Computed values

Ge1 O8 Sn3 [Immm, orthorhombic], interstitial iron atom | r2SCAN, against HSE06's band edges | defect's deepest level, from the nearer band edge 1.10 eV
Lu3Ga5O12 [Ia-3d], interstitial Al | r2SCAN, against HSE06's band edges | defect's deepest level, from the nearer band edge 1.48 eV
Ga1 In3 P4 [P-43m, cubic], calcium atom occupying an indium lattice site | r2SCAN, against HSE06's band edges | defect's deepest level, from the nearer band edge 0.14 eV | Ca's acceptor level above the valence-band top 0.14 eV
B1 N1 [F-43m, cubic], carbon atom occupying a nitrogen lattice site | r2SCAN, against HSE06's band edges | defect's deepest level, from the nearer band edge 1.31 eV | defect's acceptor level, above the valence-band top 1.31 eV | defect's classical barrier to capture 4.23 eV | peak energy of the acceptor's emission 3.68 eV
In2SnO5 [Pnma], interstitial Cu | r2SCAN, against HSE06's band edges | defect's deepest level, from the nearer band edge 0.89 eV